Simulation summary

Crystal; Space group; Method; Remark; Result
double perovskite Lu2CoMnO6; -; r²SCAN+U; -; volume of the unit cell (Z = 2) 213.2 Å³
Pt31MoS32; Imm2; r2SCAN; -; unit-cell volume (Z = 2) 2403 Å³
Nb-V-Au compound Nb2VAu2; Fmmm, No. 69; PBEsol; doubtful: it relaxed to a cell whose proportions differ from the given one's by over 8%; "cell volume V 327.9 Å³; number of formula units Z 4"
B20 PtAl; -; PBE; -; "unit cell volume 118.7 Å³; number of formula units Z 4"
Li2Ge2S3; C2/m; r2SCAN; -; "unit cell volume 286.3 Å³; number of atoms in the cell 14"
zirconium vanadium selenide ZrVSe4; P4/mmm, No. 123; PET-OMat-S (machine-learned potential); -; "cell volume 132.6 Å³; number of atoms in the cell 6; volume per atom 22.10 Å³"
infinite-layer SrCuO2; -; LAK; -; "unit cell volume 54.66 Å³; number of atoms in the cell 4; volume per atom 13.66 Å³"
Cd2HgO3; R-3m; MACE-MPA-0 (machine-learned potential); -; volume of the conventional unit cell (hexagonal axes, 18 atoms) 285.1 Å³
yttrium nickel aluminum silicide YNiAlSi; Cmcm, No. 63; r2SCAN; -; "unit cell volume 274.2 Å³; number of formula units Z 4"
cerium hafnium nitride CeHf3N4; R-3m, No. 166; r2SCAN; -; "unit-cell volume (hexagonal axes) 300.7 Å³; number of atoms in the cell 24"
Pt-Cd-Ag-Zn compound PtCdAgZn; P4mm, No. 99; HSE06; doubtful: it relaxed to a cell whose proportions differ from the given one's by over 8%; "volume of the conventional unit cell (4 atoms) 68.20 Å³; volume per atom 17.05 Å³"
ZrTeS2; P2_1/m, No. 11; r²SCAN+rVV10; -; "volume of the unit cell 186.6 Å³; number of atoms in the cell 8; volume per atom 23.32 Å³"
scandium copper oxide Sc3CuO; Pm-3m, No. 221; MS0; -; unit-cell volume (Z = 1) 81.88 Å³
Li3CaRu2Ga6; R3m; r2SCAN; -; "unit cell volume (hexagonal axes) 604.3 Å³; number of atoms in the cell 36"
HfZrMoTiO8; P222; MACE-MPA-0+D3(BJ) (machine-learned potential); -; unit cell volume (12 atoms) 130.5 Å³
Li2SiTeO6; P-1; PBE; -; "conventional cell volume 207.2 Å³; number of atoms in the cell 20"
Ge9Si; I-4, No. 82; r²SCANh; -; "unit-cell volume 446.6 Å³; number of formula units Z 2"
La11YRu36Si23C; Amm2, No. 38; r2SCAN; -; "unit-cell volume 2372 Å³; number of formula units Z 2"
iron monosilicide; Pm-3m, No. 221; PBEsol; -; cell volume (2 atoms) 20.38 Å³
Fe2Ni2In; R-3m; HSE12s; doubtful; "unit cell volume (hexagonal axes) 212.2 Å³; number of atoms in the cell 15"
K2BaMnBr6; P-3m1; PBEsol; -; "conventional cell volume 380.0 Å³; number of atoms in the cell 10"
Ga5P2As2Sb; Imm2, No. 44; PBEsol; -; "cell volume 453.4 Å³; number of formula units Z 2; volume per atom 22.67 Å³"
ZnAlSbTe; Pmn2_1, No. 31; r2SCAN; -; unit cell volume (8 atoms) 232.2 Å³
InGe3N3; P21/m; r2SCAN; -; "volume of the conventional unit cell 877.0 Å³; number of atoms in the cell 56; volume per atom 15.66 Å³"
SnCd3SeTe3; R3m, No. 160; PBEsol; -; unit cell volume (hexagonal axes, 24 atoms) 840.8 Å³
CoTe2; P-3m1; r²SCAN+rVV10; -; "cell volume V (3 atoms) 67.41 Å³; volume per atom 22.47 Å³"
cesium potassium mercury chloride CsK2HgCl5; Immm, No. 71; r²SCAN+rVV10; -; "unit cell volume 565.6 Å³; number of formula units Z 2"
Sb3Cl14Br; I4/m, No. 87; MACE-MPA-0+D3(BJ) (machine-learned potential); -; "unit-cell volume 1068 Å³; number of formula units Z 2"
PCl3; Pnma; r²SCAN+rVV10; -; unit cell volume (Z = 4) 434.4 Å³
ordered Cd0.4Zn0.6O; Cm, No. 8; MACE-MPA-0 (machine-learned potential); -; "unit cell volume (20 atoms) 280.6 Å³; volume per atom 14.03 Å³"
barium bismuth cobalt oxide Ba2BiCoO5; P2_1/c, No. 14; r²SCAN+U; -; "unit cell volume 598.7 Å³; number of formula units Z 4"
ordered K2Se0.5Te0.5; P4/mmm, No. 123; LDA; -; "unit cell volume 227.8 Å³; number of atoms in the cell 6"